{"compound": "triclinic F7LuTe", "space_group": "P-1, No. 2", "method": "r2SCAN+D4", "density [g cm⁻³]": 5.68}
{"compound": "Ag5O(SO4)2", "space_group": "Imm2", "method": "DFT (r2SCAN)", "density [g cm⁻³]": 5.50, "atomisation energy per atom [eV atom⁻¹]": 3.67}
{"compound": "LaAgTc2O6", "space_group": "Pmma", "method": "DFT (r2SCAN)", "density [g cm⁻³]": 7.37, "atomisation energy per atom [eV atom⁻¹]": 5.62}
{"compound": "cubic Li2O2Zn", "space_group": "F-43m, No. 216", "method": "DFT (r2SCAN)", "density [g cm⁻³]": 3.72, "atomisation energy per atom [eV atom⁻¹]": 3.88}